Calculated properties

r2SCAN predicts that TiAg2Al5 intermetallic (Pmma) has a magnetic moment per formula unit of 0.00 μB.

r2SCAN predicts that ScGeSe (P4/nmm) has a magnetic moment per formula unit of 0.00 μB.

r2SCAN predicts that Li2ThGe2 (I4/mmm) has a magnetic moment per formula unit of 0.00 μB.

r²SCAN+rVV10 predicts that BaCeAgSeS2 (Cmcm) has a magnetic moment per formula unit of 0.00 μB.

r2SCAN predicts that TaMnRuSn intermetallic (F-43m) has a magnetic moment per formula unit of 0.00 μB.

r2SCAN predicts that LiAg3Sc4S8 (lithium silver scandium sulfide) (R-3m) has a magnetic moment per formula unit of 0.00 μB.

r2SCAN gives Ir2B (iridium boride) (P63/mmc) a magnetic moment per formula unit of 0.00 μB.

r2SCAN gives Hf2MoB6 (hafnium molybdenum boride) (P6/mmm) a magnetic moment per formula unit of 0.62 μB.